Simulation summary

Compound & Space group & Case & Method & Remark & (+2/+1) thermodynamic transition level above the valence band edge [eV] & (+2/+1) thermodynamic transition level below the conduction band edge [eV] & (+1/0) thermodynamic transition level above the valence band edge [eV] & Donor ionization energy (+1/0) [eV] \\
\hline
AsCa4OP & I4mm & O vacancy & HSE06 & further charges may be stable & 0.13 & 1.90 & 1.36 & 0.67 \\